First-principles data

Compound, Symmetry, Theory, Result
Rb2Ba3Sr8Te12 (rubidium barium strontium telluride), "R-3m, no. 166", vdW-DF-cx, unit-cell volume (hexagonal axes) 2911 Å³; number of formula units Z 3
Nb2AlN (niobium aluminum nitride), "P6_3/mmc, no. 194", r²SCAN, unit-cell volume (Z = 2) 111.5 Å³
O4N3H9S2, P1, PBE+D3, unit-cell volume 185.2 Å³; number of formula units Z 1
beryllium monosulfide (BeS), "P-3m1, no. 164", SevenNet-0+D3(BJ) (machine-learned potential), unit-cell volume (Z = 2) 64.00 Å³
PdAu2Fe4 intermetallic, "Cmmm, no. 65", PET-OMat-S (machine-learned potential), unit-cell volume (Z = 2) 204.8 Å³
C2H6Zn, "P2_1/c, no. 14", PET-MAD-S 1.6+D3(BJ) (machine-learned potential), unit-cell volume 339.0 Å³; number of atoms in the cell 36; volume per atom 9.417 Å³
disodium molybdate (Na2MoO4), "Cmcm, no. 63", PBEsol, unit-cell volume 420.3 Å³; number of atoms in the cell 28
Mn2Co8Ru10B (manganese cobalt ruthenium boride), "R-3m, no. 166", r²SCAN, "unit-cell volume (hexagonal axes, Z = 3) 786.9 Å³; volume per atom 12.49 Å³"
Y6NiIn2, Immm, r²SCAN, unit-cell volume (36 atoms) 1005 Å³
RuBi2O6 (ruthenium bismuth oxide), "C2/m, no. 12", PBEsol, unit-cell volume (Z = 4) 470.9 Å³
WPd2Ag intermetallic, "P4/mmm, no. 123", rMS-RPBEl, unit-cell volume 61.87 Å³; number of formula units Z 1
calcium titanosilicate (CaTiSiO5), "C2/c, no. 15", LDA, unit-cell volume 355.4 Å³; number of formula units Z 4
Cs2LaRuO6, I4/mmm, PBEsol, unit-cell volume 317.7 Å³; number of formula units Z 2; volume per atom 15.89 Å³
Hg5Zn2Te7, R-3m, r²SCAN, unit-cell volume (hexagonal axes) 1133 Å³; number of atoms in the cell 42
Hf5NbB4 (hafnium niobium boride), "P4/m, no. 83", HISS, unit-cell volume 142.6 Å³; number of atoms in the cell 10; volume per atom 14.26 Å³
Rh2Bi2SeS, "P2_1, no. 4", HISS, unit-cell volume 239.3 Å³; number of atoms in the cell 12